Calculated properties

Te–Sn in 15 µm of silicon, doped to 1e16 cm⁻³
functional: PBE plus HSE06's difference at one k-point, with HSE06 band edges
VBM-referenced energy of the first level: 0.672 eV
last level's depth below the conduction band minimum: 0.193 eV

Te impurity in 7-µm-thick silicon with a doping concentration of 6 × 10¹⁴ cm⁻³
functional: VASP (PBE, full mesh)
VBM-referenced energy of the first level: 0.518 eV
last level's depth below the conduction band minimum: 0.352 eV